DFT results

Compound & Symmetry & Case & Functional & Result \\
\hline
tetragonal B$_2$NAs & P-4m2 & -2% biaxial strain in the (001) plane & LDA & total energy per atom referenced to zero strain 11.30 meV/atom; mean in-plane stress (negative in compression) -10.09 GPa \\
GaAlN2 & P4/mmm & -0.75% uniaxial strain along [110] & PET-OMat-S (machine-learned potential) & total energy per atom referenced to zero strain 0.397 meV/atom; uniaxial stress (tension positive) -1.892 GPa \\
trigonal GaAlP$_2$ & P3m1 & +2% uniaxial strain along [1-100], other dimensions held & r2SCAN & total energy per atom referenced to zero strain 4.158 meV/atom; uniaxial stress (tension positive) 3.220 GPa \\
cubic CsAu & Pm-3m & +2.4% biaxial strain in the (110) plane, other dimensions held & PBEsol & total energy per atom referenced to zero strain 3.870 meV/atom; mean in-plane stress (negative in compression) 0.705 GPa \\
tetragonal Fe$_2$CoNi & P4/mmm & -1% biaxial strain in the (100) plane & PET-OMat-S (machine-learned potential) & total energy per atom referenced to zero strain 0.243 meV/atom; mean in-plane stress (negative in compression) -0.357 GPa \\
hexagonal BN & P-6m2 & -4.5% biaxial strain in the (0001) plane, other dimensions held & optB88-vdW & total energy per atom referenced to zero strain 137.6 meV/atom; mean in-plane stress (negative in compression) -60.60 GPa \\
alpha-quartz SiO$_2$ & P3$_1$21 & +2% biaxial strain in the (0001) plane & PBEsol & total energy per atom referenced to zero strain 1.629 meV/atom; mean in-plane stress (negative in compression) 1.381 GPa \\
rhombohedral AlBN$_2$ & R3m & +1% uniaxial strain along [0001] & PET-OMAD-S (machine-learned potential) & total energy per atom referenced to zero strain 1.508 meV/atom; uniaxial stress (tension positive) 5.991 GPa \\
fcc Cu & - & +3% uniaxial strain along [111] & EAM (force field) & total energy per atom referenced to zero strain 6.167 meV/atom; uniaxial stress (tension positive) 5.530 GPa \\
perovskite KTaO$_3$ & - & -3.6% biaxial strain in the (001) plane, other dimensions held & CHGNet 0.3.0 (machine-learned potential) & total energy per atom referenced to zero strain 56.58 meV/atom; mean in-plane stress (negative in compression) -21.35 GPa \\
hexagonal In$_2$GaAlO$_6$ & P-6m2 & -1% biaxial strain in the (11-20) plane & MACE-MPA-0 (machine-learned potential) & total energy per atom referenced to zero strain 1.846 meV/atom; mean in-plane stress (negative in compression) -2.537 GPa \\
tetragonal GaBAs$_2$ & P-4m2 & -2.4% uniaxial strain along [110] & SCAN & total energy per atom referenced to zero strain 4.184 meV/atom; uniaxial stress (tension positive) -3.094 GPa \\